Simulation summary

We ran r²SCAN with HSE06 band edges on a substitutional Sm impurity at the Zr site in monoclinic ZrO₂ and found that its number of unpaired spins in the +1 charge state (4f electrons not counted) is 0.00, its number of unpaired spins in the 0 charge state (4f electrons not counted) is 1 and its number of unpaired spins in the -1 charge state (4f electrons not counted) is 0.00.
We ran r²SCAN+rVV10 with HSE06 band edges on a substitutional Tm impurity at the Ag site in Ag₂GaAlTe₄ (I4̄, no. 82) (Wyckoff position 2a (0, 0, 0)) (remark: further charges may be stable) and found that its number of unpaired spins in the +2 charge state (4f electrons not counted) is 0.00, its number of unpaired spins in the +1 charge state (4f electrons not counted) is 1 and its number of unpaired spins in the 0 charge state (4f electrons not counted) is 0.00.